- Pt2YB (space group P6222): r2SCAN mean vibrational wavenumber of the Y sublattice 148 cm-1, mean vibrational wavenumber of the Pt sublattice 105 cm-1, mean vibrational wavenumber of the B sublattice 543 cm-1